With HSE12, we obtain for Zn2AuErY2 [P-3m1] (remark: doubtful) a unit cell volume of 137.6 Å³, a number of formula units Z of 1 and a volume per atom of 22.93 Å³.

Calculations on PbPtGd [P-62m] with r²SCAN yield a volume of the unit cell (9 atoms) of 207.5 Å³.

Calculations on BaSi8 [P-3m1] with r²SCAN yield a volume of the conventional unit cell of 198.7 Å³ and a number of atoms in the cell of 9.

Calculations on PZT 50/50 (Pb2ZrTiO6) [Amm2] with SevenNet-l3i5 (machine-learned potential) yield a cell volume V (20 atoms) of 289.8 Å³.

Calculations on GaMg2In3Pd6 [Cmmm] with r²SCAN yield a volume of the unit cell of 392.4 Å³ and a number of formula units Z of 2.

With r²SCAN+D3(BJ), we obtain for C10H8As3O6Ta [C2] a volume of the unit cell of 749.1 Å³ and a number of atoms in the cell of 56.

Calculations on cadmium chloride (CdCl2) [R-3m] with r²SCAN+D3(BJ)-ATM yield a unit-cell volume (hexagonal axes, 9 atoms) of 225.3 Å³.

Calculations on MgSnN2 [P3m1] with PET-OMat-S (machine-learned potential) yield a unit cell volume of 57.85 Å³, a number of atoms in the cell of 4 and a volume per atom of 14.46 Å³.

With MACE-MPA-0 (machine-learned potential), we obtain for Heusler TaRu2Al [Fm-3m] a cell volume V (Z = 4) of 236.2 Å³.

With r²SCAN, we obtain for Sn3HfO8 [C222] a volume of the conventional unit cell of 329.9 Å³ and a number of formula units Z of 2.

With r²SCAN, we obtain for Ta3Si2 [P4/mbm] a volume of the conventional unit cell of 156.0 Å³, a number of formula units Z of 2 and a volume per atom of 15.60 Å³.

With r²SCAN, we obtain for Hf2CO [R-3m] a volume of the unit cell (hexagonal axes, 12 atoms) of 146.5 Å³.